We ran r2SCAN meta-GGA on Ga2Ra (P6/mmm, hexagonal) and found that its mean interband ε2 from 800 to 2500 nm is 24.
We ran r2SCAN meta-GGA on Cu2SrGeSe4 (I222, orthorhombic) and found that its field gradient Vzz (Se) is 29.4 ×10²¹ V/m² and its field gradient's asymmetry (Se) is 0.47.
When ZnCaOS (P6_3mc, hexagonal) (+1.5% axial strain along [11-20] at fixed cross-section) is calculated with DFT (PBEsol), the lowest optical phonon at the zone centre (negative if imaginary) is 64.30 cm⁻¹, the mean electronic relative permittivity is 4.937 and the long-wavelength refractive index (mean over directions) is 2.222.
When V4MgO10 (P-1, triclinic) is calculated with r2SCAN+U and HSE06, the highest polar longitudinal frequency is 1047 cm-1.
We ran r2SCAN+rVV10 on C14H10BrMnN2O3S (P-1) and found that its field gradient Vzz (Mn) is 4.51 ×10²¹ V/m², its field gradient's asymmetry (Mn) is 0.36, its quadrupole coupling size (Mn) is 36.0 MHz, its highest NQR line (Mn) is 10.5 MHz, its field gradient Vzz (S) is -21.7 ×10²¹ V/m² and its field gradient's asymmetry (S) is 0.85.
We ran PET-OMat-S (machine-learned potential) on Ga2InCo3Sc6 (Cmmm, orthorhombic) and found that its shear modulus (Hill average) is 52.85 GPa, its Young's modulus (Hill average) is 133.4 GPa, its highest zone-centre vibration of the computed cell is 269.8 cm⁻¹, its energy of mixing from Sc2CoIn and Sc2CoGa in the P4/mmm structure is 10.47 meV/atom, its Poisson's ratio (Hill average) is 0.262 and its longitudinal speed of sound in a polycrystal is 5.478 km/s.
We ran r2SCAN meta-GGA on Pd3RhSr2Ge4 (P-4m2, tetragonal) and found that its states at the Fermi level per eV per atom of its element (Sr 4d) is 0.42, its states at the Fermi level per eV per atom of its element (Rh 4d) is 0.99, its states at the Fermi level per eV per atom of its element (Pd 4d) is 0.33, its states at the Fermi level per eV per atom of its element (Ge 4s) is 0.046 and its states at the Fermi level per eV per atom of its element (Ge 4p) is 0.52.
When InSc2Y (Immm, orthorhombic) is calculated with r2SCAN meta-GGA, the interband ε2 (3 eV) is 11 and the interband ε2 (5 eV) is 5.6.
When TaMnCa2O6 (P2_1/m, monoclinic) (evaluated at temperature T = 600 K) is calculated with r2SCAN+U, the median free path (heat carriers) is 9.9 nm, the median speed (heat carriers) is 3.2 km/s and the median lifetime (heat carriers) is 2.9 ps.
We ran r2SCAN meta-GGA on CuAgF3 (P-1, triclinic) (remark: without LO-TO splitting) and found that its highest zone-center phonon frequency is 489 cm⁻¹.
We ran DFT (PBEsol) on NbSe3 (P2_1/m, monoclinic) and found that its plasma energy is 1.7 eV, its root mean square Fermi speed is 0.37 ×10⁶ m/s, its coupling weighted logarithmic mean phonon energy is 13 meV, its coupling weighted root mean square phonon energy is 16 meV, its lambda times mean square phonon energy is 130 meV² and its phonon energy below which half of lambda lies is 11 meV. Experiment gives it a plasma energy of 1.15 eV (along chain direction).
When SnCl2F (I4/mmm) (at 2 GPa) is calculated with r2SCAN meta-GGA (remark: doubtful), the hole mass (harmonic mean over directions) is 0.475 m_e.
We ran rev-vdW-DF2 on CdBr2 (R-3m, rhombohedral) and found that its theoretical band gap is 2.70 eV.
We ran r2SCAN meta-GGA on AuAg2F8 (C2/m, monoclinic) and found that its daylight through a 10 nm film is 59 %, its width of hyperbolic range is 0.65 eV and its mean interband ε2 from 800 to 2500 nm is 7.1.
We ran r2SCAN with HSE06 band edges on beryllium-site lithium (Li_Be) in wurtzite BeSe (remark: further charges may be stable) and found that its transition level above valence band (0/-1) is 0.22 eV and its transition level below conduction band (0/-1) is 3.90 eV.
When SnTl2LiI5 (Cmc2_1, orthorhombic) is calculated with r2SCAN+rVV10, the mean Bader basin volume (Li) is 4.0 Å³, the mean Bader basin volume (Tl) is 32.5 Å³, the mean Bader basin volume (Sn) is 25.2 Å³ and the mean Bader basin volume (I) is 47.9 Å³.